{"formula": "As in Si(001) at +4% strain under Sb at Δμ = −0.1 eV", "xc": "VASP (PBE)", "surface free energy [J/m²]": 0.367, "clearing potential Δμ_clear [eV]": -1.01, "separation from the nearest phase boundary [eV]": 0.77, "segregation energy (E_segr) [eV]": -0.452}